| compound | symmetry | case | theory | remark | calculated band gap [eV] | expt. |
|---|---|---|---|---|---|---|
| Br1 I1 K4 O1 | I4mm, No. 107 | - | r2SCAN+rVV10 | - | 1.52 | - |
| rock-salt TaC | - | -1.2% biaxial strain in the (111) plane | HSE12 | - | 0.00 | - |
| N6 W1 Zr3 | Cmc21, No. 36 | - | HSE06 | - | 2.65 | - |
| I4 Sb1 Sc4 Se1 | P2/m, No. 10 | - | r2SCAN | - | 0.00 | - |
| Cd1 O4 Se1 | Pmn21, No. 31 | - | HSE06 | - | 4.20 | - |
| Br1 H1 I1 Tl1 | R3m, No. 160 | - | HSE06 | - | 3.93 | - |
| calcite CaCO3 | R-3c, No. 167 | - | an optimally tuned hybrid | - | 9.28 | - |
| S1 Se2 | C2, No. 5 | - | rVV10 | doubtful: it relaxed to a cell whose proportions differ from the given one's by over 8% | 0.94 | - |
| C10H10Cl2N2O8 | P21/c, No. 14 | - | r2SCAN+rVV10 | - | 2.80 | - |
| Al1 O8 Rb1 W2 | P-3m1, No. 164 | - | r2SCAN | - | 5.21 | - |
| Ga2 S3 | Cm, No. 8 | - | HSE06 | - | 2.53 | Ga2 S3 (Cc): band gap 3.2 eV |
| C1 Si2 V2 Y2 | C2/m, No. 12 | - | r2SCAN | - | 0.00 | - |
| Be2 Cl8 K2 Sr1 | R-3m, No. 166 | - | r2SCAN | - | 5.79 | - |
| Mo2 Re1 S3 Se3 | P3m1, No. 156 | - | rev-vdW-DF2 | - | 0.00 | - |
| Rb2KInCl6 | Fm-3m | - | r2SCAN+rVV10 | - | 4.42 | - |
| O3 W1 | P6322, No. 182 | on the lattice of TeO3 | TASK | - | 2.43 | unstrained O3 W1 (P21/c): band gap 2.7 eV (indirect) |
| TmSbO4 | P21/c | - | r2SCAN | 4f levels left out | 3.29 | - |
| Ra3Sr3S5O | Cm | - | HSE06 | - | 3.29 | - |
| SnPbMg2Se2Te2 | P3m1 | -2% biaxial strain in the (0001) plane | HSE06 | - | 1.41 | - |
| Au2 Sn1 | I4/mmm, No. 139 | (101) surface, 10.2 Å film | r2SCAN+SOC | - | 0.00 | - |
| Br8 Li3 Pu2 | P-1, No. 2 | - | HSE06 | - | 0.36 | - |
| Se1 Te1 | Pmmn, No. 59 | - | HSE06 | - | 0.00 | Se0.5Te0.5 (alloy, P3121): optical gap 0.75 eV (approximate, nominal composition, optical absorption) |
| Ba8 O1 P4 S1 | C2/m, No. 12 | - | HSE06 | - | 1.70 | - |
| Cr1 Eu1 O6 Po1 | P-31c, No. 163 | - | HSE06 | - | 1.76 | - |